First-principles data

Ni4AlPSe4 (R-3m) by r2SCAN+rVV10 -> volume per atom 16.4 A^3/atom
barium aluminum germanide (Ba2Al7Ge) (P-4m2) by DFT-r2SCAN -> Ba 5d contribution to N(E_F) in states per eV per Ba atom 0.20, Al 3p contribution to N(E_F) in states per eV per Al atom 0.17, Ge 4s contribution to N(E_F) in states per eV per Ge atom 0.081, Ge 4p contribution to N(E_F) in states per eV per Ge atom 0.20